Calculated properties

[r²SCAN] Ti2Au3 (P4/nmm): states at Fermi level with spin-orbit coupling = 0.42 per eV per atom
[r²SCAN] Ca4PdAu3 (Pmm2): states at Fermi level with spin-orbit coupling = 0.45 per eV per atom
[r²SCAN] Y3Au2Al4 (C2/m): states at Fermi level with spin-orbit coupling = 0.38 per eV per atom
[r²SCAN] BaCu2Sn2 (P4/nmm): states at Fermi level with spin-orbit coupling = 0.43 per eV per atom
[r²SCAN] Ta4Nb3Sn (P4/mmm): states at Fermi level with spin-orbit coupling = 0.97 per eV per atom
[r²SCAN+rVV10] Na3PTe4 (I-43m): states at Fermi level with spin-orbit coupling = 0.03 per eV per atom
[r²SCAN] Ta4Co2C (Fd-3m): states at Fermi level with spin-orbit coupling = 0.60 per eV per atom, cohesive energy with spin-orbit coupling = 7.11 eV/atom
[r²SCAN] Ir4CuGa3 (I4/mmm): states at Fermi level with spin-orbit coupling = 0.30 per eV per atom
[r²SCAN] CoPd2Pt (P4mm): states at Fermi level with spin-orbit coupling = 0.90 per eV per atom
[r²SCAN] Pd2Hg5 (P4/mbm): states at Fermi level with spin-orbit coupling = 0.43 per eV per atom
[r²SCAN] HfRh5As (P4/mmm): states at Fermi level with spin-orbit coupling = 0.65 per eV per atom
[r²SCAN] Pd2PtAu9 (P4/mmm): states at Fermi level with spin-orbit coupling = 0.35 per eV per atom
[r²SCAN] ScHf2Ni9 (P4/mmm): states at Fermi level with spin-orbit coupling = 0.39 per eV per atom, cohesive energy with spin-orbit coupling = 5.22 eV/atom
[r²SCAN] Pd2PtGe (Fmmm): states at Fermi level with spin-orbit coupling = 0.16 per eV per atom
[r²SCAN] Ta6Mo5Sb (Immm): states at Fermi level with spin-orbit coupling = 0.44 per eV per atom
[r²SCAN] Nb3V3Pt2 (Pmm2): states at Fermi level with spin-orbit coupling = 0.79 per eV per atom, cohesive energy with spin-orbit coupling = 5.86 eV/atom